First-principles data

When Mg2O3Sr in Immm, #71 is calculated with r²SCAN0, the cell volume (12 atoms) is 143.9 Å³.
We ran DFT (PBEsol) on TlWB3O8 in P1 and found that its volume of the unit cell is 195.3 Å³ and its number of formula units Z is 1.
We ran DFT (PBEsol) on As3Sc4Se in Pm-3m, #221 and found that its volume of the conventional unit cell is 157.7 Å³ and its number of formula units Z is 1.
When TaZr3Co4 in Pmmm is calculated with DFT (PBEsol), the unit cell volume is 120.7 Å³ and the number of atoms in the cell is 8.
When Co4NbTa in P-6m2, #187 is calculated with r2SCAN meta-GGA, the unit cell volume is 311.6 Å³ and the number of formula units Z is 4.
We ran r²SCAN0 on Cs2ThCl6 in Fm-3m and found that its unit cell volume (Z = 4) is 1272 Å³ and its volume per atom is 35.32 Å³.
When rhombohedral neodymium aluminate is calculated with r2SCAN meta-GGA, the unit cell volume (hexagonal axes) is 317.7 Å³, the number of atoms in the cell is 30 and the volume per atom is 10.59 Å³.
When chalcopyrite cadmium tin phosphide in I-42d, #122 is calculated with r2SCAN meta-GGA, the volume of the unit cell (Z = 4) is 408.4 Å³ and the volume per atom is 25.53 Å³.
We ran r2SCAN meta-GGA on Be3Co in I4/mmm, #139 and found that its unit-cell volume (8 atoms) is 66.56 Å³.
When InO4Os in P2/c, #13 is calculated with r2SCAN meta-GGA, the unit cell volume is 141.6 Å³ and the number of atoms in the cell is 12.
When GaPSi in Imm2, #44 is calculated with r²SCAN+rVV10, the cell volume is 240.7 Å³ and the number of atoms in the cell is 12.
We ran PET-OMat-S (machine-learned potential) on MnO6RbV in Imma, #74 and found that its unit cell volume (Z = 4) is 495.5 Å³.